DFT results

With HSE03+SOC, we obtain for Ag3SO4F (P-43m) a unit cell volume (9 atoms) of 129.4 Å³. With DFT (r2SCAN), we obtain for Ti4FeS8 (C2/m) a volume of the unit cell (Z = 2) of 468.8 Å³.